Simulation summary

1. Ge6 Si5 Sn1 in C2: GFN1-xTB (tight binding) conventional cell volume 569.8 Å³, number of atoms in the cell 24
2. C4 Mo1 Nb7 in P3m1: r2SCAN+D3(BJ)-ATM unit cell volume 165.5 Å³, number of formula units Z 1
3. Ce4NiSb4 in P63/mmc: r2SCAN cell volume 543.2 Å³, number of atoms in the cell 18
4. Ba3 O5 Zr1 in Pnma: r2SCAN unit-cell volume 687.6 Å³, number of formula units Z 4
5. Fe1 Ir1 Ta6 in Pm-3: PBEsol volume of the unit cell (Z = 1) 130.5 Å³, volume per atom 16.31 Å³
6. N1 W1 in P6_3/mmc: r2SCAN volume of the unit cell 40.14 Å³, number of atoms in the cell 4
7. Si2 Ta3 Ti1 in Fmm2: BEEF-vdW volume of the conventional unit cell (Z = 4) 384.3 Å³
8. CdZr3N4 in I4/mmm: MACE-MPA-0 (machine-learned potential) unit cell volume (Z = 2) 199.1 Å³
9. Ir3 La2 Mn1 P4 in P-4m2: HISS volume of the conventional unit cell 163.9 Å³, number of atoms in the cell 10
10. PtRu in R-3m: HSE06 cell volume (hexagonal axes) 84.86 Å³, number of formula units Z 3, volume per atom 14.14 Å³
11. Na6SbSI in F-43m: r2SCAN+rVV10 cell volume (36 atoms) 1045 Å³
12. Cl6 Ta1 Tl1 in C2/c: rev-vdW-DF2 volume of the conventional unit cell 841.6 Å³, number of atoms in the cell 32
13. 4H-CdI2: SevenNet-0+D3(BJ) (machine-learned potential) unit cell volume 213.7 Å³, number of formula units Z 2
14. Ca1 Pd4 Si2 in P4_2/mnm: r2SCAN unit cell volume (Z = 2) 228.6 Å³, volume per atom 16.33 Å³
15. B1 Pb1 Zr1 in R-3m: PBEsol unit-cell volume (hexagonal axes, Z = 6) 320.9 Å³
16. Al1 B1 Ca1 O4 in C2/c: r2SCAN volume of the unit cell (56 atoms) 724.6 Å³, volume per atom 12.94 Å³
17. Sb2 Se2 Te1 in R-3m: rVV10 cell volume V (hexagonal axes) 450.3 Å³, number of atoms in the cell 15
18. ordered In0.2Al0.8N in I4/m: HSE06 cell volume V 183.0 Å³, number of atoms in the cell 20
19. Ba3 O4 Pt1 in I4/mmm: LDA conventional cell volume (Z = 2) 273.9 Å³
20. Na7NbO6 in P213: r2SCAN cell volume 818.2 Å³, number of formula units Z 4
21. Ag1 Al6 Ni1 Ru2 in Amm2: r2SCAN volume of the conventional unit cell (Z = 2) 276.6 Å³, volume per atom 13.83 Å³
22. Ag3 Sc2 Zr1 in P4/mmm: r2SCAN+SOC unit cell volume (Z = 1) 119.5 Å³
23. CuTi2MoO6 in R3: r2SCAN+U unit-cell volume (hexagonal axes) 329.7 Å³, number of atoms in the cell 30
24. Cs2 F7 Pa1 in C2/c: PET-MAD-S 1.6 (machine-learned potential) cell volume 743.0 Å³, number of formula units Z 4